Computed values

compound; symmetry; theory; remark; result
CuNi₄AlP; P4/mmm, no. 123; DFT (PBEsol); -; "unit cell volume 79.35 Å³; number of formula units Z 1; volume per atom 11.34 Å³"
RbCaSbI₆; P312, no. 149; DFT-LDA; doubtful: it relaxed to a cell whose proportions differ from the given one's by over 8%; "unit cell volume 385.9 Å³; number of atoms in the cell 9"
Lu₂S₂Te; Immm, no. 71; r2SCAN meta-GGA; -; "unit cell volume 281.6 Å³; number of formula units Z 2"
CdGaF₆; R-3, no. 148; PET-MAD-S 1.6 (machine-learned potential); -; "unit cell volume (hexagonal axes) 315.1 Å³; number of formula units Z 3"
cubic calcium metagermanate perovskite; -; rigid-ion Morse (force field); -; "unit cell volume 52.59 Å³; number of atoms in the cell 5"
RuCo₃NiSi₁₀; Imm2, no. 44; SevenNet-l3i5 (machine-learned potential); doubtful: it relaxed to a cell whose proportions differ from the given one's by over 8%; unit cell volume (30 atoms) 400.3 Å³
RbGaBr₃; P2₁/c, no. 14; r2SCAN+rVV10; -; unit cell volume (20 atoms) 696.8 Å³
BaSb₂S₄; P2₁, no. 4; r2SCAN+rVV10; -; "unit cell volume 392.1 Å³; number of atoms in the cell 14"
CaCo7Si3; I4/mmm; r2SCAN meta-GGA; -; unit cell volume (Z = 4) 558.4 Å³
NbWAu₈; Cmmm, no. 65; HSE06 hybrid DFT; -; "unit cell volume 343.9 Å³; number of formula units Z 2; volume per atom 17.20 Å³"
NaH₂As₃O₉; P-1, no. 2; r2SCAN meta-GGA; -; "unit cell volume 348.3 Å³; number of atoms in the cell 30; volume per atom 11.61 Å³"
Mg₂BeS₃; Cc, no. 9; r2SCAN+D3(BJ); -; "unit cell volume 463.0 Å³; number of formula units Z 4"